DFT results

CrHf2Mg3N6 (space group C2/m, No. 12)
functional: r2SCAN meta-GGA
density of states at the Fermi energy including spin-orbit interaction: 0.27 per eV per atom
atomisation energy per atom including spin-orbit effects: 5.46 eV/atom

CuIrPdZr (space group Pmmm, No. 47)
functional: r2SCAN meta-GGA
mean atoms-in-molecules (AIM) charge on Zr: 1.77 e
mean atoms-in-molecules (AIM) charge on Ir: -1.12 e
mean atoms-in-molecules (AIM) charge on Pd: -0.63 e
mean atoms-in-molecules (AIM) charge on Cu: -0.02 e

BaPb2H2(CO3)2 (space group R-3m, No. 166)
functional: HSE06 hybrid DFT
calculated direct gap Eg^dir: 4.43 eV

K4S4Sn (space group P42/nmc, No. 137)
functional: r2SCAN+rVV10
Vzz(K): -1.43 ×10²¹ V/m²
EFG asymmetry parameter η at the K site: 0.78
magnitude of CQ(K): 2.09 MHz
highest K NQR frequency: 1.14 MHz
Vzz(Sn): -0.46 ×10²¹ V/m²
EFG asymmetry parameter η at the Sn site: 0.00